{"formula": "SrTeF6", "sg": "Fm-3m", "xc": "HSE06", "D_calc [g cm⁻³]": 3.013, "mean nearest-neighbour distance [Å]": 2.111, "lattice constant a [Å]": 8.987, "average distance from the Sr site to its 6 nearest neighbors [Å]": 2.427}
{"formula": "CdCr2Te4", "sg": "Fd-3m", "xc": "r²SCAN", "D_calc [g cm⁻³]": 6.07, "E_hull (compound itself excluded from the hull) [meV per atom]": -2, "crystal binding energy relative to isolated atoms [eV per atom]": 2.94}
{"formula": "NpMgPd6", "sg": "P4/mmm", "xc": "r²SCAN", "D_calc [g cm⁻³]": 11.41, "E_hull (compound itself excluded from the hull) [meV per atom]": 20, "crystal binding energy relative to isolated atoms [eV per atom]": 4.45}
{"formula": "amorphous zirconium strontium scandium oxide (Sr/(Zr+Sr+Sc) = 0.13, Sc/(Zr+Sr+Sc) = 0.08)", "xc": "r²SCAN+rVV10", "remark": "a learned potential made the glass", "material density [g cm⁻³]": 5.179, "elastic modulus (E) [GPa]": 121.319, "mean cation coordination number": 6.509, "mean bond distance [Å]": 2.199, "per-atom formation energy [eV per atom]": -3.644}
{"formula": "Ir2ZnAl", "sg": "P4/mmm", "xc": "r²SCAN", "D_calc [g cm⁻³]": 14.66, "mean nearest-neighbour distance [Å]": 2.598}
{"formula": "Ba3GeO4", "sg": "Pmn21", "xc": "r²SCAN", "D_calc [g cm⁻³]": 5.58}
{"formula": "Rb3U3Ge2O13", "sg": "P-62c", "xc": "r²SCAN+U", "D_calc [g cm⁻³]": 6.19, "E_hull (compound itself excluded from the hull) [meV per atom]": -16}
{"formula": "SrCoMnN2", "sg": "R3", "xc": "r²SCAN", "D_calc [g cm⁻³]": 5.40, "E_hull (compound itself excluded from the hull) [meV per atom]": 57, "crystal binding energy relative to isolated atoms [eV per atom]": 4.48, "total DOS at the Fermi energy [per eV per atom]": 0.39}
{"formula": "Tm2O2Te", "sg": "P-3m1", "xc": "PBEsol", "D_calc [g cm⁻³]": 9.036, "mean nearest-neighbour distance [Å]": 2.413, "lattice constant a [Å]": 3.738, "unit-cell parameter c [Å]": 7.555, "average distance from the Te site to its 6 nearest neighbors [Å]": 3.237}
{"formula": "a-Al-Si-Y-O-N (cation ratio Al:Si:Y = 40:40:20, N/(N+O) = 0.5)", "xc": "r²SCAN+rVV10", "remark": "a learned potential made the glass", "material density [g cm⁻³]": 3.559, "elastic modulus (E) [GPa]": 166, "mean cation coordination number": 4.55, "mean bond distance [Å]": 1.941, "per-atom formation energy [eV per atom]": -2.27}
{"formula": "amorphous Si17Te56Se27", "xc": "r²SCAN+rVV10", "remark": "a learned potential made the glass", "material density [g cm⁻³]": 4.69}
{"formula": "ordered Hf0.25Ti0.75O2", "sg": "P21", "xc": "r²SCAN", "D_calc [g cm⁻³]": 5.52, "E_hull (compound itself excluded from the hull) [meV per atom]": 32, "crystal binding energy relative to isolated atoms [eV per atom]": 7.01}
{"formula": "Ti4Zn5Al2", "sg": "P2/m", "xc": "r²SCAN", "D_calc [g cm⁻³]": 5.53}
{"formula": "Al(PF6)3", "sg": "R32", "xc": "r²SCAN+rVV10", "D_calc [g cm⁻³]": 2.97, "E_hull (compound itself excluded from the hull) [meV per atom]": 78, "crystal binding energy relative to isolated atoms [eV per atom]": 4.32}
{"formula": "CoTiNb2O8", "sg": "C2", "xc": "r²SCAN+U", "D_calc [g cm⁻³]": 5.19, "E_hull (compound itself excluded from the hull) [meV per atom]": 40}
{"formula": "Co4PdPt3", "sg": "P-6m2", "xc": "PBEsol", "D_calc [g cm⁻³]": 14.82, "mean nearest-neighbour distance [Å]": 2.602, "lattice constant a [Å]": 5.350, "unit-cell parameter c [Å]": 4.192, "average distance from the Pt site to its 12 nearest neighbors [Å]": 2.638}
{"formula": "PuGe3", "sg": "Pm-3m", "xc": "r²SCAN", "D_calc [g cm⁻³]": 9.94, "lab value": "density = 10.07 g/cm³ (AuCu3 type, X-ray)"}
{"formula": "hafnium(IV) nitride (Hf3N4)", "sg": "Pnma", "xc": "r²SCAN", "D_calc [g cm⁻³]": 12.19, "crystal binding energy relative to isolated atoms [eV per atom]": 7.26, "lab value": "Hf3N4 (cubic (c-Hf3N4), I-43d): density = 13.06 g/cm³"}
{"formula": "V5Pd", "sg": "Cmmm", "xc": "r²SCAN", "D_calc [g cm⁻³]": 7.440, "mean nearest-neighbour distance [Å]": 2.500, "lattice constant a [Å]": 4.373, "b lattice parameter [Å]": 12.28, "unit-cell parameter c [Å]": 3.003, "mean radius of the first coordination shell around the vanadium site [Å]": 2.737}
{"formula": "Zn3MnS4", "sg": "I-42m", "xc": "r²SCAN+rVV10", "D_calc [g cm⁻³]": 3.96, "E_hull (compound itself excluded from the hull) [meV per atom]": 16, "crystal binding energy relative to isolated atoms [eV per atom]": 3.59}
{"formula": "amorphous silicon titanium oxide (Si0.77Ti0.23O2)", "xc": "r²SCAN+rVV10", "remark": "a learned potential made the glass", "material density [g cm⁻³]": 2.448, "elastic modulus (E) [GPa]": 62.011, "mean cation coordination number": 4.153, "mean bond distance [Å]": 1.674, "per-atom formation energy [eV per atom]": -3.026}
{"formula": "Ta3Co2Au3", "sg": "P2/m", "xc": "r²SCAN", "D_calc [g cm⁻³]": 16.18, "E_hull (compound itself excluded from the hull) [meV per atom]": 116, "crystal binding energy relative to isolated atoms [eV per atom]": 5.47, "total DOS at the Fermi energy [per eV per atom]": 0.54}
{"formula": "Fe2O(PO4)", "sg": "C2/c", "xc": "r²SCAN+U", "D_calc [g cm⁻³]": 4.11, "E_hull (compound itself excluded from the hull) [meV per atom]": 2, "lab value": "Fe2O(PO4) (α, Pnma): density = 4.039 g/cm³ (single crystal)"}
{"formula": "ZnCuTeF", "sg": "P4/nmm", "xc": "r²SCAN", "D_calc [g cm⁻³]": 6.993, "mean nearest-neighbour distance [Å]": 2.432, "lattice constant a [Å]": 3.776, "unit-cell parameter c [Å]": 9.178, "average distance from the Zn site to its 4 nearest neighbors [Å]": 2.227}